Within vdW-DF3-opt2, Ca4Al6WO16 in No. 217 is found to have a heat of formation of -3.1 eV atom⁻¹.
Within the study of a defect (r2SCAN+rVV10, against HSE06's band edges), substitutional indium on the cadmium site (InCd) in CdAlAsSe in No. 160 is found to have a defect formation energy E_f (E_F at midgap, most favorable chemical potentials) of 0.07 eV.
A neutral molybdenum vacancy defect (VMo) in beta-MoB (molybdenum-rich environment) was studied in DFT (r2SCAN), where its unrelaxed E_form equals 2.39 eV and its ΔM_tot equals 0.0 μ_B.
Li2H6PtO6 in No. 147 (under biaxial strain of -2.25% in the (0001) plane, other dimensions fixed) was studied in G0W0+BSE, where its index of refraction n at a wavelength of 589 nm accounting for electron-hole attraction equals 1.835.
Within DFT-PBEsol, Cu4ZnGa3 in No. 166 (using the Co4ZnGa3 cell parameters) is found to have a D(E) averaged from about 0.2 eV below to about 0.2 eV above E_F of 0.218 states/eV per atom.
chalcopyrite AgAlSe2 (temperature: 300, mass of: Ag, mass: 6.9) was studied in Boltzmann equation in the hybrid HSE06, with Ag's mass set to 6.9, where its coherence fraction κ_C/κ_L at 300 K (HSE06 phonon BTE, one element's mass changed) equals 3.31 %, its four-phonon scattering fraction for heat-carrying phonons at 300 K (BTE, HSE06, one element's mass changed) equals 20.8 %, its Λ_50% of κ_L accumulation (300 K, BTE, HSE06, one element's mass changed) equals 51.3 nm, its a-axis phonon thermal conductivity κ_ph at T = 300 K from HSE06 Boltzmann transport with one element's mass artificially changed equals 4.23 W m-1 K-1, its HSE06 phonon thermal conductivity in the b direction at 300 K from Boltzmann transport theory with one element's mass artificially altered equals 4.23 W m-1 K-1 and its c-axis κ_L at 300 K (HSE06, phonon BTE, one element's mass modified) equals 4.01 W m-1 K-1.
Within r2SCAN+U+rVV10, Sr2CrBr6 in P21/c is found to have a magnetic moment at the Cr site of 3.55 μ_B.
Within DFT (r2SCAN), La5InAl5 in No. 187 is found to have a bulk resistivity at room temperature of 140 μΩ-cm.